Simulation summary

Calculations on cubic NiBaSi [P213, No. 198] with r²SCAN yield a total spin moment of 0.00 μB per formula unit.
Calculations on tetragonal MoCuO4 [P4/nbm, No. 125] with LAK (remark: another spin order may be lower) yield a total magnetic moment per formula unit of 1.00 μB.
Calculations on CsPt2Te3 [R-3m] with r²SCAN+rVV10 yield a net magnetic moment of 0.00 μB per formula unit.
With r²SCAN+U, we obtain for TiVO4 [Pmc21] a total spin moment of 1.00 μB per formula unit.
Calculations on BaAu2S2 [I4/mmm] with HSEsol yield a net moment of 0.00 μB/formula unit.
With r²SCAN, we obtain for rhombohedral Fe2MgCu3O8 [R-3m, No. 166] a total moment μ_tot of 5.00 μB per formula unit.
With r²SCAN, we obtain for orthorhombic AlPdRbF6 [Pnma, No. 62] a total magnetic moment per formula unit of 0.00 μB.
With r²SCAN, we obtain for cubic Pd2TiMg [Fm-3m, No. 225] a magnetic moment per formula unit of 0.00 μB.
Calculations on monoclinic CrLi2OBr5 [Cm, No. 8] with HSE06 (remark: another spin order may be lower) yield a total magnetic moment per formula unit of 1.00 μB.
Calculations on orthorhombic WBiO4 [Pna21, No. 33] with r²SCAN+U (remark: the magnetic order is undecided) yield a total magnetic moment per formula unit of 0.00 μB.
Calculations on YbFe2O4 [C2/m] with HSE06 (remark: 4f moments left out) yield a net moment of 0.00 μB/formula unit.
With r²SCAN+rVV10, we obtain for Mn6P2Te3 [Cmme] a magnetic moment per formula unit of 0.00 μB.
With r²SCAN, we obtain for tetragonal PtLa2Ge2 [P4/mbm, No. 127] a net moment of 0.00 μB/formula unit.
Calculations on orthorhombic ScBiS3 [Pnma, No. 62] with r²SCANh yield a magnetic moment of 0.00 μB per formula unit.
With r²SCAN+U, we obtain for tetragonal Fe7Zn2O12 [I41/amd, No. 141] a total magnetic moment of 26.00 μB/formula unit.
With SCAN, we obtain for tetragonal PbCdMnFe [P4mm, No. 99] (remark: another spin order may be lower) a magnetic moment of 6.79 μB/formula unit.